First-principles data

Formula	Symmetry	Theory	Remark	Result
Cd3Sn4S3Se4	R3m	r2SCAN	-	unit cell volume (hexagonal axes, 42 atoms) 1019 Å³
Nb₅WC₃N₃	P3m1, no. 156	PET-OMAD-S (machine-learned potential)	-	unit cell volume (Z = 1) 130.0 Å³
rutile hafnium oxide	-	MACE-MPA-0 (machine-learned potential)	-	unit cell volume (Z = 2) 76.42 Å³; volume per atom 12.74 Å³
HfMoN	P4/nmm, no. 129	PET-MAD-S 1.6 (machine-learned potential)	-	unit cell volume (6 atoms) 78.90 Å³
ThRuBi	F-43m, no. 216	r2SCAN	-	unit cell volume 312.0 Å³; number of formula units Z 4
Ni₂InBi	Pmn2₁, no. 31	SevenNet-l3i5 (machine-learned potential)	-	unit cell volume 141.9 Å³; number of formula units Z 2
MgTaPt₂	P4/mmm, no. 123	TPSS	-	unit cell volume 63.84 Å³; number of formula units Z 1
LaCu₂SiAs	I4mm, no. 107	r2SCAN+SOC	-	unit cell volume 177.0 Å³; number of atoms in the cell 10
rock-salt ZrN	Fm-3m	PW91	-	unit cell volume (8 atoms) 97.74 Å³
Nb₄InGaC₂	P-6m2, no. 187	PBEsol	-	unit cell volume 118.2 Å³; number of formula units Z 1
Si₂Te₅	C2/m, no. 12	PET-MAD-S 1.6 (machine-learned potential)	-	unit cell volume 451.5 Å³; number of atoms in the cell 14; volume per atom 32.25 Å³
Mn₃Al₂B₂	Cmmm, no. 65	r2SCAN	doubtful	unit cell volume 153.0 Å³; number of formula units Z 2
Pd₈CuAu	Cmmm, no. 65	BEEF-vdW	-	unit cell volume 314.7 Å³; number of formula units Z 2; volume per atom 15.73 Å³
CuAl4	I4/mmm	PBEsol	-	unit cell volume (Z = 2) 149.5 Å³; volume per atom 14.95 Å³
Al₃As₂P	P3m1, no. 156	PBEsol	-	unit cell volume 132.0 Å³; number of formula units Z 1
BeZrO₃	R-3c, no. 167	r2SCAN	-	unit cell volume (hexagonal axes) 319.5 Å³; number of formula units Z 6
Cd₄HgTe₂Se₃	Cm, no. 8	SevenNet-l3i5 (machine-learned potential)	-	unit cell volume 653.0 Å³; number of formula units Z 2; volume per atom 32.65 Å³
Ca₃Mg₃Sb₄	R3m, no. 160	r2SCAN	-	unit cell volume (hexagonal axes) 884.7 Å³; number of formula units Z 3; volume per atom 29.49 Å³
La₄As₃S	P2/c, no. 13	r2SCAN+rVV10	-	unit cell volume (Z = 2) 454.4 Å³
Cd₃Al	P4/mmm, no. 123	LDA	-	unit cell volume (4 atoms) 78.23 Å³
Eu₃Si₆O₉N₄	P3, no. 143	r2SCAN	-	unit cell volume 285.8 Å³; number of formula units Z 1
Zr₆CoAlGa	P-6, no. 174	PBEsol	-	unit cell volume 174.0 Å³; number of atoms in the cell 9
TaVPt₄Ni₂	C222, no. 21	MACE-MPA-0 (machine-learned potential)	-	unit cell volume (16 atoms) 230.7 Å³
YCo₂Si₂	I4/mmm, no. 139	PET-OMAD-S (machine-learned potential)	-	unit cell volume (10 atoms) 141.9 Å³
Ga₃PAs₂	Pm, no. 6	PET-OMat-S (machine-learned potential)	-	unit cell volume (Z = 2) 273.5 Å³
Co₃In₂Ge	Cmmm, no. 65	r2SCAN	-	unit cell volume (Z = 2) 166.5 Å³
Ni₅Cu₂Sb	I4/mmm, no. 139	r2SCAN	-	unit cell volume 187.2 Å³; number of formula units Z 2
InGaAl8As10	Cm	GFN1-xTB (tight binding)	-	unit cell volume (40 atoms) 890.0 Å³
Ni3Bi2S2	C2/m	r2SCAN	-	unit cell volume 515.2 Å³; number of formula units Z 4; volume per atom 18.40 Å³
rock-salt magnesium sulfide	-	PBEsol	-	unit cell volume 139.0 Å³; number of formula units Z 4
RhNiAl₂	Fm-3m, no. 225	PBEsol	-	unit cell volume 201.1 Å³; number of formula units Z 4; volume per atom 12.57 Å³
CsHgBr₂Cl	P4/mmm, no. 123	r2SCAN+rVV10	-	unit cell volume 163.0 Å³; number of atoms in the cell 5